Calculated properties

crystal & symmetry & functional & result \\
\hline
Cu$_2$GaS$_3$ & Imm2, no. 44 & r2SCAN & Ga NQCC (absolute value) 10.8 MHz; max. NQR freq. (Ga) 5.76 MHz \\
InMgNY$_2$ & P4/mmm, no. 123 & r2SCAN & N NQCC (absolute value) 1.39 MHz; max. NQR freq. (N) 1.04 MHz \\
CuHf$_2$Mn & P4/mmm, no. 123 & r2SCAN & Mn NQCC (absolute value) 3.18 MHz; max. NQR freq. (Mn) 0.954 MHz; electric field gradient (EFG) V$_{zz}$ at copper nuclei -1.03 ×10²¹ V/m²; asymmetry parameter of the electric field gradient at Cu 0.00; Cu NQCC (absolute value) 5.46 MHz; max. NQR freq. (Cu) 2.73 MHz \\
double perovskite CoLa$_2$MnO$_6$ & P2$_1$/c, no. 14 & r²SCAN+U & Co NQCC (absolute value) 107 MHz; max. NQR freq. (Co) 22.8 MHz; electric field gradient (EFG) V$_{zz}$ at manganese nuclei -0.25 ×10²¹ V/m²; asymmetry parameter of the electric field gradient at Mn 0.22; Mn NQCC (absolute value) 2.01 MHz; max. NQR freq. (Mn) 0.597 MHz \\
AlAuCaGa & Amm2, no. 38 & r2SCAN & Al NQCC (absolute value) 5.36 MHz; max. NQR freq. (Al) 1.45 MHz \\
LaCeTi2O6 & Pmn21 & r²SCAN+U & Ti NQCC (absolute value) 37.9 MHz; max. NQR freq. (Ti) 7.70 MHz \\
C10H14F6N2O4V2 & P-1 & r²SCAN+rVV10 & V NQCC (absolute value) 4.93 MHz; max. NQR freq. (V) 1.04 MHz \\
MnPV & Pnma, no. 62 & r2SCAN & Mn NQCC (absolute value) 14.5 MHz; max. NQR freq. (Mn) 3.94 MHz; electric field gradient (EFG) V$_{zz}$ at phosphorus nuclei 1.74 ×10²¹ V/m²; asymmetry parameter of the electric field gradient at P 0.08 \\
Ni2Pd8Al & C2/m & r2SCAN & Al NQCC (absolute value) 2.71 MHz; max. NQR freq. (Al) 0.798 MHz \\
ClCs$_2$HfI$_5$ & I4mm, no. 107 & r²SCAN+rVV10 & Hf NQCC (absolute value) 969 MHz; max. NQR freq. (Hf) 208 MHz; electric field gradient (EFG) V$_{zz}$ at chlorine nuclei 4.91 ×10²¹ V/m²; asymmetry parameter of the electric field gradient at Cl 0.00; Cl NQCC (absolute value) 9.69 MHz; max. NQR freq. (Cl) 4.85 MHz \\
CrF$_{12}$Ta$_2$ & P$\bar{1}$, no. 2 & r²SCAN+U+rVV10 & Ta NQCC (absolute value) 910 MHz; max. NQR freq. (Ta) 192 MHz \\
S$_2$Zr & R$\bar{3}$m, no. 166 & r²SCAN+rVV10 & S NQCC (absolute value) 0.358 MHz; max. NQR freq. (S) 0.179 MHz \\
MoO3 & P63 & r2SCAN & O NQCC (absolute value) 1.88 MHz; max. NQR freq. (O) 0.555 MHz \\
MnPt$_6$Ti & P6$_3$/mmc, no. 194 & r2SCAN & Mn NQCC (absolute value) 0.917 MHz; max. NQR freq. (Mn) 0.274 MHz \\
AlBaMgZn$_2$ & I4mm, no. 107 & r2SCAN & Mg NQCC (absolute value) 1.50 MHz; max. NQR freq. (Mg) 0.450 MHz; electric field gradient (EFG) V$_{zz}$ at zinc nuclei 3.34 ×10²¹ V/m²; asymmetry parameter of the electric field gradient at Zn 0.41; Zn NQCC (absolute value) 9.86 MHz; max. NQR freq. (Zn) 2.87 MHz \\
BaTiO3 & P21/m & r2SCAN & Ti NQCC (absolute value) 18.8 MHz; max. NQR freq. (Ti) 3.94 MHz \\